Formula, Symmetry, Method, Magnetic moment [μB/formula unit]
LiNiGa₂, Fm3̄m, DFT-r2SCAN, 0.00